Simulation summary

4H-SiC (space group P63mc), N on C's site next to O on C's site by r²SCAN => (+3/+2) CTL above the VBM 1.22 eV, (+2/+1) CTL above the VBM 1.37 eV, (+1/−1) CTL above the VBM 2.45 eV
SrCaTeSe (space group R3m), La on Ca's site by r2SCAN+rVV10 with HSE06 band edges => (+1/0) CTL above the VBM 2.37 eV, (+1/0) CTL below the CBM 0.04 eV
C (space group Fd-3m, No. 227), Sn on a lattice site (Sn_{C}) by DD-RSH-CAM => (+1/0) CTL above the VBM 0.44 eV, (+1/0) CTL below the CBM 5.14 eV
glassy La–O (40 at.% La and 60 at.% O), C replacing O (C_{O}), averaged over sites by r²SCAN (remark: the same calculation in HSE06 failed its lab check; a learned potential made the glass) => (+2/+1) CTL above the VBM 2.34 eV, (+1/0) CTL above the VBM 2.68 eV, (0/−1) CTL above the VBM 2.67 eV, (−1/−2) CTL above the VBM 2.61 eV, (+1/−1) CTL above the VBM 2.68 eV, (0/−2) CTL above the VBM 2.64 eV
MgCdTe2 (space group P-4m2), interstitial Te by r2SCAN+rVV10 with HSE06 band edges => (+2/+1) CTL above the VBM 0.13 eV, (+2/+1) CTL below the CBM 2.24 eV, (+1/0) CTL above the VBM 0.36 eV, (+1/0) CTL below the CBM 2.01 eV
Ag2HgGeS4 (space group I-42m), Ag vacancy by r2SCAN with HSE06 band edges (remark: further charges may be stable) => (+1/−1) CTL above the VBM 0.10 eV, (+1/−1) CTL below the CBM 1.12 eV
ZnSnAsP (space group I2_12_12_1, No. 24), P vacancy (V_{P}) by r2SCAN with HSE06 band edges (remark: further charges may be stable) => (0/−1) CTL above the VBM 0.69 eV, (0/−1) CTL below the CBM 0.44 eV
Cu2ZnIn2S5 (space group Cm, No. 8), Al replacing Zn (Al_{Zn}) by DD-RSH-CAM => (+1/0) CTL above the VBM 1.65 eV, (+1/0) CTL below the CBM 0.02 eV
CdZnTe2 (space group P-4m2, No. 115), Te on the Zn site (Te_{Zn}) by HSE06 (remark: further charges may be stable) => (+2/+1) CTL above the VBM 0.09 eV, (+2/+1) CTL below the CBM 1.73 eV, (+1/0) CTL above the VBM 0.39 eV, (+1/0) CTL below the CBM 1.43 eV, (0/−2) CTL above the VBM 1.33 eV, (0/−2) CTL below the CBM 0.49 eV
C2H9BKN (space group P2_1/c, No. 14), B vacancy (V_{B}) by DD-RSH-CAM => (+1/0) CTL above the VBM 4.77 eV, (+1/0) CTL below the CBM 2.75 eV, (0/−1) CTL above the VBM 5.79 eV, (0/−1) CTL below the CBM 1.72 eV
monoclinic ZrO2 (space group P2_1/c, No. 14), F–Si defect pair (F_{i}–Si_{Zr}) by PBE0 (remark: Si_Zr–F_i(+1) can rearrange into a lower defect; the host may rearrange around Si_Zr–F_i(0); Si_Zr–F_i can rearrange into a lower defect; the host may rearrange around Si_Zr–F_i(+1)) => (+1/0) CTL above the VBM 0.83 eV
BaMo3O10 (space group P2_1/c, No. 14), native O interstitial (O_{i}) by r2SCAN with HSE06 band edges => (+4/+3) CTL above the VBM 0.21 eV, (+4/+3) CTL below the CBM 3.55 eV, (+1/0) CTL above the VBM 1.60 eV, (+1/0) CTL below the CBM 2.16 eV, (0/−2) CTL above the VBM 2.86 eV, (0/−2) CTL below the CBM 0.90 eV
Ca2Pt3O8 (space group R-3m), interstitial H by HSE06 => (+1/−1) CTL above the VBM 1.61 eV, (+1/−1) CTL below the CBM 1.31 eV
Sc2Se3 (space group C2/m), Mg on Sc's site, site 2d at 0 0.5 0.5 by r2SCAN with HSE06 band edges => (0/−1) CTL above the VBM 0.01 eV, (0/−1) CTL below the CBM 1.39 eV
AgBiSnTe3 (space group P2_1/m, No. 11), Te vacancy (V_{Te}), 2e site (0.73, 0.25, 0.98) by r2SCAN+rVV10 with HSE06 band edges (remark: further charges may be stable; By its imaginary polar vibration the perfect crystal would distort at 0 K, and these numbers are for the undistorted form) => (+2/0) CTL above the VBM 0.54 eV, (+2/0) CTL below the CBM 0.36 eV
LiBa2ReN4 (space group P2_1/m, No. 11), native Re interstitial (Re_{i}) by HSE06 => (+2/+1) CTL above the VBM 1.66 eV, (+2/+1) CTL below the CBM 1.16 eV